Simulation summary

* K₂LiVCl₆ (Fm-3m, cubic): r2SCAN+rVV10 total spin moment 0.00 μB per formula unit